Simulation summary

| crystal | symmetry | case | method | formation energy of H_i⁺ at the VBM [eV] |
|---|---|---|---|---|
| trigonal ordered Rb₀.₅K₀.₅CuTe | P-3m1 | Hᵢ defect | the study of a defect (r²SCAN, against HSE06's band edges) | 1.65 |